Crystal & Symmetry & Functional & Cell volume V [Å³] & Number of formula units Z \\
\hline
PtMoO4 & P21212 & r2SCAN & 133.3 & 2 \\